DFT results

Within MACE-MPA-0 (machine-learned potential), HfZrAg (I4mm) is found to have a conventional cell volume of 126.4 Å³, a number of formula units Z of 2 and a volume per atom of 21.06 Å³.
orthorhombic ordered Rb0.5Na0.5Mg0.5Cd0.5Bi (Pmm2) was studied in DFT-r2SCAN, where its conventional cell volume equals 204.4 Å³, its number of atoms in the cell equals 6 and its volume per atom equals 34.07 Å³.
Within PET-OMat-S (machine-learned potential), hexagonal PtZrCo6Ge5 (P-6m2) is found to have a conventional cell volume of 174.6 Å³ and a number of formula units Z of 1.
Within DFT-r2SCAN, tetragonal Al2ZnCuAu2Sc2 (P-4m2) is found to have a conventional cell volume (8 atoms) of 131.7 Å³.
Within DFT-r2SCAN, rh-In2O3 is found to have a conventional cell volume (hexagonal axes) of 382.5 Å³ and a number of atoms in the cell of 30.
Within DFT-r2SCAN, monoclinic Ti3Zr2Pb4BaO15 (Pm) is found to have a conventional cell volume (25 atoms) of 342.5 Å³.
Within PET-OMat-S (machine-learned potential), tetragonal Cu2AuTi (P4/mmm) is found to have a conventional cell volume (4 atoms) of 58.53 Å³ and a volume per atom of 14.63 Å³.
Hg2AgSb (Amm2) was studied in DFT-PBEsol, where its conventional cell volume equals 216.2 Å³ and its number of atoms in the cell equals 8.
trigonal ThCu2Sb2 (P-3m1) was studied in HISS+SOC, where its conventional cell volume equals 118.5 Å³ and its number of atoms in the cell equals 5.
Within r2SCAN+U, CaCo3(CO3)4 (P1) is found to have a conventional cell volume (20 atoms) of 206.2 Å³.
Within r2SCAN+rVV10, tetragonal Ta3N4 (I-4m2) is found to have a conventional cell volume of 150.8 Å³, a number of formula units Z of 2 and a volume per atom of 10.77 Å³.
Within DFT-PBEsol, orthorhombic MgPb2SSe2 (Immm) is found to have a conventional cell volume of 301.0 Å³, a number of formula units Z of 2 and a volume per atom of 25.08 Å³.